DFT results

| formula | space group | system | theory | result |
|---|---|---|---|---|
| BaxPb1−xTiO3 (x = 0.476) | P4mm, no. 99 | random substitutional alloy | DFT-HSE06 | theoretical energy gap including spin-orbit interaction 3.34 eV |
| NbV4W5 | P4/mmm, no. 123 | - | DFT-r2SCAN | theoretical energy gap including spin-orbit interaction 0.00 eV |
| Zr3TaMn8 | Cm | - | DFT-r2SCAN | theoretical energy gap including spin-orbit interaction 0.00 eV |
| AuLa2O4 | Cmce, no. 64 | - | DFT-HSE06 | theoretical energy gap including spin-orbit interaction 0.00 eV |
| Mg5Sn3 | Cmmm | - | DFT-r2SCAN | theoretical energy gap including spin-orbit interaction 0.00 eV |
| AuBi4Pd | P21/c, no. 14 | - | r²SCAN+rVV10 | theoretical energy gap including spin-orbit interaction 0.00 eV |
| Bi3MnS8Tl4 | R-3m, no. 166 | - | r²SCAN+rVV10 | theoretical energy gap including spin-orbit interaction 0.00 eV |
| Ir6ScSi4 | P-6m2, no. 187 | - | DFT-r2SCAN | theoretical energy gap including spin-orbit interaction 0.00 eV |
| Au3Ba6Cu | P21/m, no. 11 | - | DFT-r2SCAN | theoretical energy gap including spin-orbit interaction 0.00 eV |
| La2Sb3Y | Immm, no. 71 | - | DFT-HSE06 | theoretical energy gap including spin-orbit interaction 0.00 eV |
| La5P2Sn2 | Cmce, no. 64 | - | r²SCAN+rVV10 | theoretical energy gap including spin-orbit interaction 0.00 eV |
| AsBiSb2 | R3m, no. 160 | - | r²SCAN+rVV10 | theoretical energy gap including spin-orbit interaction 0.00 eV |
| Br48Sb15Sc | Cm, no. 8 | - | HSE06+D3 | theoretical energy gap including spin-orbit interaction 3.45 eV; density 4.71 g cm⁻³; decomposition energy ΔEd (compound minus competing phases) 27 meV/atom |
| CuIn0.875Ga0.125Se2 | I-42d | random alloy | DFT-HSE06 | theoretical energy gap including spin-orbit interaction 0.78 eV; theoretical band gap bowing parameter 0.04 eV |
| Sr2La4Sn3O2 | I4/mmm | - | DFT-HSE06 | theoretical energy gap including spin-orbit interaction 0.00 eV |
| Ca3Ta3WN8 | R-3m | - | DFT-r2SCAN | theoretical energy gap including spin-orbit interaction 0.00 eV |
| AlFe2Pt3 | Cmmm, no. 65 | - | DFT-r2SCAN | theoretical energy gap including spin-orbit interaction 0.00 eV |
| Y3IrPd2In3 | P-62m | - | DFT-r2SCAN | theoretical energy gap including spin-orbit interaction 0.00 eV |
| ZnTe1−xSex (x = 0.889) | F-43m, no. 216 | random substitutional alloy | DFT-HSE06 | theoretical energy gap including spin-orbit interaction 2.19 eV; theoretical band gap bowing parameter 1.29 eV; Eg bowing b including spin-orbit effects 1.40 eV |
| AuTa | P4/nmm, no. 129 | - | DFT-r2SCAN | theoretical energy gap including spin-orbit interaction 0.00 eV |
| GexSi1−xO2 (x = 0.738) | P42/mnm, no. 136 | random substitutional alloy | DFT-HSE06 | theoretical energy gap including spin-orbit interaction 4.42 eV; theoretical band gap bowing parameter 1.77 eV |
| O13P3Sn3 | P21/m, no. 11 | - | DFT-HSE06 | theoretical energy gap including spin-orbit interaction 0.00 eV |
| AuGe5La8 | I-4, no. 82 | - | DFT-r2SCAN | theoretical energy gap including spin-orbit interaction 0.00 eV |
| BaxCa1−xO (x = 0.754) | Fm-3m, no. 225 | random substitutional alloy | DFT-HSE06 | theoretical energy gap including spin-orbit interaction 3.60 eV |